Crystal; Space group; Case; Method; Result
Au5Y6; Immm; -; r2SCAN; "reflectance at 450 nm 30 %; reflectance at 550 nm 52 %; reflectance at 633 nm 58 %; reflectance at 650 nm 60 %"
K2SI3Br3; Fmm2; +2.4% biaxial strain in the (001) plane, other dimensions held; PBEsol; CBM effective mass 0.25 m₀